When L21 MnPd₂Ge is calculated with PBEsol, the unit cell volume (Z = 4) is 229.9 Å³.
When ZrHfTi₂Si₄ (zirconium hafnium titanium silicide) [Pmmm] is calculated with r2SCAN, the unit cell volume (8 atoms) is 128.7 Å³ and the volume per atom is 16.09 Å³.
When Zn₂N (zinc nitride) [P4₂/mnm] is calculated with PET-OMat-S (machine-learned potential), the unit cell volume (Z = 2) is 78.42 Å³.
When alpha-GaN is calculated with PBE, the unit cell volume (4 atoms) is 47.03 Å³ and the volume per atom is 11.76 Å³.
We ran SevenNet-l3i5 (machine-learned potential) on RbZnAs (rubidium zinc arsenide) [P6₃/mmc] and found that its unit cell volume is 178.3 Å³, its number of formula units Z is 2 and its volume per atom is 29.71 Å³.
We ran EAM (force field) on TaW2 [Fmmm] and found that its unit cell volume is 197.4 Å³, its number of atoms in the cell is 12 and its volume per atom is 16.45 Å³.
We ran r2SCAN on Ti₃VC₂Sb₂ [P3m1] and found that its unit cell volume (8 atoms) is 116.3 Å³.
When BaPdSn₃ intermetallic [Fmm2] is calculated with PET-MAD-S 1.6 (machine-learned potential), the unit cell volume (20 atoms) is 545.9 Å³.
We ran HSE06 on RaAc₂O₄ (radium actinium oxide) [Fd3̄m] and found that its unit cell volume is 1278 Å³ and its number of formula units Z is 8.
When ScRhIrAl intermetallic [F4̄3m] is calculated with r2SCAN, the unit cell volume is 237.6 Å³ and the number of atoms in the cell is 16.
We ran PBEsol on Pt₄PdAu intermetallic [P2/m] and found that its unit cell volume is 91.44 Å³, its number of formula units Z is 1 and its volume per atom is 15.24 Å³.
When Ge₂BiAsSe₅ [Cm] is calculated with PBEsol, the unit cell volume is 445.8 Å³, the number of formula units Z is 2 and the volume per atom is 24.77 Å³.
We ran r2SCAN on Ca3Pt5Al6 [Pmmn] and found that its unit cell volume is 508.2 Å³ and its number of formula units Z is 2.
When In2Au2Sn [P3m1] is calculated with r2SCAN, the unit cell volume (5 atoms) is 122.2 Å³.
When WCu₃Al₂ intermetallic [P6₃/mmc] is calculated with GAM, the unit cell volume is 163.3 Å³ and the number of atoms in the cell is 12.
We ran LDA on simple cubic Sb and found that its unit cell volume (1 atom) is 27.91 Å³.